Compound	Symmetry	Method	Superconducting temperature by anisotropic Eliashberg theory in r2SCAN [K]
HoRuB<sub>2</sub> (holmium ruthenium boride)	Pnma	anisotropic Eliashberg theory in r2SCAN	21.4
As<sub>2</sub>KLa<sub>2</sub>O<sub>5</sub>Ru<sub>2</sub>Sc<sub>2</sub>	I4/mmm	anisotropic Eliashberg theory in r2SCAN	0.0